Computed values

Ruddlesden–Popper V2Sr3O7, u: 3.8, j: 0.52, bands: r2scan, kelvin: 600 by r²SCAN+DMFT on the frontier bands at 600 K with U = 3.8 eV and J = 0.52 eV → instantaneous local magnetic moment along one axis from DMFT on the frontier bands 1.01 Bohr magnetons
tetragonal TiCrO4 (I4_1md), bands: r2scan, kelvin: 600 by r²SCAN+DMFT on the frontier bands at 600 K → instantaneous local magnetic moment along one axis from DMFT on the frontier bands 1.99 Bohr magnetons
Ca4V3O7 (R-3), bands: r2scan, kelvin: 600 by r²SCAN+DMFT on the frontier bands at 600 K → instantaneous local magnetic moment along one axis from DMFT on the frontier bands 2.98 Bohr magnetons